First-principles data

crystal	symmetry	case	functional	result
FrCu3S2	P-3m1	-	r2SCAN+rVV10	electron effective mass 0.45 electron masses
orthorhombic Hf5Ir3Y2	Cmc2_1, #36	-	DFT-r2SCAN	formation energy -0.72 eV per atom
monoclinic AgO5PaSi	C2/c, #15	-	DFT-r2SCAN	distance to the next valence band 0.00 eV
monoclinic AsCsF3I	C2/m, #12	-	DFT-r2SCAN	electron density of states mass 1.3 m_e; effective density of conduction states at 300 K 3.8e+19 per cm³; distance to the next conduction band 0.21 eV; hole mass 2.2 m_e; hole density of states mass 4.3 m_e; effective density of valence states at 300 K 2.2e+20 per cm³
tetragonal AgSnSr2	P4/mmm, #123	-	DFT-r2SCAN	computed band gap with spin-orbit coupling 0.00 eV
monoclinic Nb3SeTe8	C2/m, #12	strained +2.25% in shear between [100] and [010]	rVV10	lowest optical phonon at the zone centre (negative if imaginary) -31.47 cm⁻¹
La6Mg23P	Fm-3m	neutral P vacancy, P-rich	DFT-r2SCAN	unrelaxed formation energy 4.28 eV
tetragonal Hf2VW3	P4/mmm, #123	-	rev-vdW-DF2	density of states within about 0.2 eV of the Fermi level 1.314 states/eV per atom